r2SCAN gives Li3UN3 (space group I4mm) a volume of 12.1 Å³/atom.
r2SCAN gives BaMgRhZn2 (space group P4/mmm) an interband ε2 (3 eV) of 9.6 and an interband ε2 (5 eV) of 4.9.
HSE06 predicts that a random alloy of ZnIn2SeTe3 (space group I-4) has a gaps to the conduction edge at other points (zone-boundary point k = (0.5, 0.5, 0)) of 2.08 eV.
r2SCAN+rVV10 predicts that C36H22F10 (space group P-1) has a distance to the next valence band of 0.26 eV.